First-principles data

ScTiAu4Al2 in P4/mmm by r²SCAN → elastic constant C11 203 GPa, elastic constant C12 88.2 GPa, elastic constant C13 133 GPa, elastic constant C33 159 GPa, elastic constant C44 57.7 GPa, elastic constant C66 12.1 GPa
BaAuZn3 in I4mm by r²SCAN → elastic constant C11 82.4 GPa, elastic constant C12 34.5 GPa, elastic constant C13 52.4 GPa, elastic constant C33 62.4 GPa, elastic constant C44 21.5 GPa, elastic constant C66 3.5 GPa
Mg4In3 in P6_3/m, hexagonal by r²SCAN → elastic constant C11 61.2 GPa, elastic constant C12 37.2 GPa, elastic constant C13 33.9 GPa, elastic constant C33 64.6 GPa, elastic constant C44 6.1 GPa
Y2Ir3Ga in R-3m by r²SCAN → elastic constant C11 297 GPa, elastic constant C12 104 GPa, elastic constant C13 123 GPa, elastic constant C33 284 GPa, elastic constant C44 44.0 GPa, elastic constant C14 8.8 GPa
NaPbB5O9 in P2_1/c, monoclinic by r²SCAN → elastic constant C46 3.6 GPa
La8Sn3Bi3 in C2, monoclinic by r2SCAN+rVV10 → elastic constant C44 23.0 GPa, elastic constant C55 34.1 GPa, elastic constant C66 22.8 GPa, elastic constant C15 0.3 GPa, elastic constant C25 -1.4 GPa, elastic constant C35 -0.2 GPa
BaIrAl2 in Cmcm, orthorhombic by r²SCAN → elastic constant C11 164 GPa, elastic constant C12 23.4 GPa, elastic constant C13 53.1 GPa, elastic constant C22 88.5 GPa, elastic constant C23 38.2 GPa, elastic constant C33 121 GPa
Au3Sn4As in Cmmm, orthorhombic by r²SCAN → elastic constant C44 12.6 GPa, elastic constant C55 58.8 GPa, elastic constant C66 8.7 GPa
C4H20B20Te4 in P-1 by r2SCAN+rVV10 → elastic constant C11 16.3 GPa, elastic constant C12 5.6 GPa, elastic constant C13 6.6 GPa, elastic constant C22 24.9 GPa, elastic constant C23 12.8 GPa, elastic constant C33 18.3 GPa
Ag7ZnF12 in R-3 by r²SCAN → elastic constant C15 -2.7 GPa
TeSe3O9 in Cc, monoclinic by r²SCAN → elastic constant C11 45.3 GPa, elastic constant C12 5.8 GPa, elastic constant C13 21.3 GPa, elastic constant C22 34.5 GPa, elastic constant C23 11.9 GPa, elastic constant C33 55.7 GPa
C13H10NO2P in C2, monoclinic by r2SCAN+rVV10 → elastic constant C44 2.8 GPa, elastic constant C55 6.0 GPa, elastic constant C66 2.8 GPa, elastic constant C15 5.7 GPa, elastic constant C25 4.5 GPa, elastic constant C35 -2.2 GPa
YAg2CuF8 in P-1, triclinic by r²SCAN → elastic constant C11 106 GPa, elastic constant C12 56.6 GPa, elastic constant C13 66.0 GPa, elastic constant C22 110 GPa, elastic constant C23 62.7 GPa, elastic constant C33 104 GPa
Ba2AlV2F11 in P3_2, trigonal by r2SCAN+U → elastic constant C11 109 GPa, elastic constant C12 49.2 GPa, elastic constant C13 45.0 GPa, elastic constant C33 56.9 GPa, elastic constant C44 24.0 GPa, elastic constant C14 -4.6 GPa
C10H28Cl2N2O2S2 in P-1, triclinic by r2SCAN+rVV10 → elastic constant C11 29.7 GPa, elastic constant C12 9.2 GPa, elastic constant C13 13.0 GPa, elastic constant C22 20.3 GPa, elastic constant C23 11.4 GPa, elastic constant C33 22.6 GPa
Zr2Si2SeS in P4mm, tetragonal by r²SCAN → elastic constant C11 253 GPa, elastic constant C12 65.5 GPa, elastic constant C13 80.9 GPa, elastic constant C33 110 GPa, elastic constant C44 85.7 GPa, elastic constant C66 121 GPa
double perovskite Sr2ErMoO6 by r2SCAN+U → elastic constant C46 -3.6 GPa
SrVF6 in P-1 by r2SCAN+U → elastic constant C24 1.9 GPa, elastic constant C25 7.5 GPa, elastic constant C26 1.2 GPa, elastic constant C34 6.1 GPa, elastic constant C35 4.4 GPa, elastic constant C36 3.6 GPa
MgRuAs in P-62m by r²SCAN → elastic constant C11 250 GPa, elastic constant C12 96.7 GPa, elastic constant C13 110 GPa, elastic constant C33 172 GPa, elastic constant C44 59.9 GPa
CaVSi4O11 in Pna2_1, orthorhombic by r2SCAN+U and HSE06 → elastic constant C11 108 GPa, elastic constant C12 36.4 GPa, elastic constant C13 42.1 GPa, elastic constant C22 33.0 GPa, elastic constant C23 28.8 GPa, elastic constant C33 125 GPa
Gd4IrIn in F-43m, cubic by r²SCAN → elastic constant C11 108 GPa, elastic constant C12 43.5 GPa, elastic constant C44 26.3 GPa
C8H8CoN4O2S2 in P2_1/c, monoclinic by r2SCAN+rVV10 → elastic constant C46 -2.3 GPa
Tb5O4(SeO3)2Cl3 in C2/m, monoclinic by r²SCAN → elastic constant C11 147 GPa, elastic constant C12 72.6 GPa, elastic constant C13 31.1 GPa, elastic constant C22 173 GPa, elastic constant C23 25.5 GPa, elastic constant C33 102 GPa
VPt6In in P4/mmm, tetragonal by r²SCAN → elastic constant C11 326 GPa, elastic constant C12 193 GPa, elastic constant C13 188 GPa, elastic constant C33 315 GPa, elastic constant C44 94.4 GPa, elastic constant C66 111 GPa